| compound | method | remark | calculated bandgap of the bottom layer [eV] | calculated bandgap of the top layer [eV] |
|---|---|---|---|---|
| bilayer with hafnium nitride chloride on top of germanium selenide | HSE06 with r2SCAN's spin-orbit shift | - | 1.82 | 3.37 |
| bilayer with tin monosulfide on top of bismuth selenide | HSE06 with r2SCAN's spin-orbit shift | unreliable, as it has next to no gap | 0.915 | 2.13 |
| bilayer with indium monoselenide on top of ZnPS<sub>3</sub> | HSE06 with r2SCAN's spin-orbit shift | - | 3.43 | 2.39 |
| bilayer with PtSeS on top of tungsten ditelluride | HSE06 with r2SCAN's spin-orbit shift | unreliable, as it has next to no gap | 1.139 | 2.111 |
| Mo0.75W0.25Te2 on PtSeTe | HSE06 with r2SCAN's spin-orbit shift | - | 1.13 | 1.33 |
| Mo0.75W0.25Se2 on PtSeTe | HSE06 with r2SCAN's spin-orbit shift | - | 1.13 | 1.78 |
| bilayer with bismuth oxychloride on top of gallium selenide | HSE06 with r2SCAN's spin-orbit shift | - | 2.98 | 3.51 |
| bilayer with Mo<sub>0.25</sub>W<sub>0.75</sub>S<sub>2</sub> on top of tin monosulfide | HSE06 with r2SCAN's spin-orbit shift | - | 2.126 | 2.048 |